According to DFT (PBE), chalcopyrite CdGeAs2 (I-42d) has a cell volume of 424.5 Å³, a number of atoms in the cell of 16 and a volume per atom of 26.53 Å³.
At the AM05 level, Pd<sub>3</sub>PtGe<sub>2</sub>Si<sub>2</sub> (Pm) shows a cell volume of 122.8 Å³, a number of atoms in the cell of 8 and a volume per atom of 15.36 Å³.
At the DFT (r2SCAN) level, CaMgCo<sub>2</sub>Ni<sub>2</sub> (Imm2) shows a cell volume (12 atoms) of 172.6 Å³.
According to DFT (PBEsol), Ga<sub>3</sub>Al<sub>2</sub>As<sub>4</sub>Sb (R3m) has a cell volume (hexagonal axes, 30 atoms) of 720.7 Å³.
According to PW91, Cs<sub>2</sub>Ge<sub>2</sub>Cl<sub>3</sub>Br<sub>3</sub> (P-4m2) has a cell volume of 335.6 Å³ and a number of formula units Z of 1.
According to DFT (r2SCAN), LiVS<sub>2</sub> (P31m) has a cell volume (12 atoms) of 190.3 Å³ and a volume per atom of 15.86 Å³.
At the GAM level, LiRh<sub>2</sub>In (Fm-3m) shows a cell volume (Z = 4) of 250.8 Å³.
According to r2SCAN+rVV10, BaNiC2 (I-4m2) has a cell volume of 164.6 Å³, a number of formula units Z of 2 and a volume per atom of 20.57 Å³.
At the DFT (PBEsol) level, Fe<sub>3</sub>Ir<sub>2</sub>Ni<sub>5</sub> (P3m1) shows a cell volume of 115.7 Å³, a number of atoms in the cell of 10 and a volume per atom of 11.57 Å³.
According to MACE-MPA-0 (machine-learned potential), SrTiO<sub>3</sub> (P4mm) has a cell volume (Z = 1) of 61.73 Å³ and a volume per atom of 12.35 Å³.
According to hybrid DFT (HSE06), MgHg<sub>2</sub>ZnSe<sub>4</sub> (R3m) has a cell volume (hexagonal axes) of 649.2 Å³ and a number of atoms in the cell of 24.
According to DFT (PBEsol), TaPt<sub>2</sub> (Immm) has a cell volume (6 atoms) of 93.34 Å³.